Simulation summary

FeSi-type OsSi | r2SCAN | total (electronic + ionic) dielectric constant 33.0